Crystal & Space group & Functional & Volume of the conventional unit cell (12 atoms) [Å³] & Volume per atom [Å³] \\
\hline
Sn$_2$CaSe$_3$ & C2/m & DFT-r2SCAN & 326.3 & 27.19 \\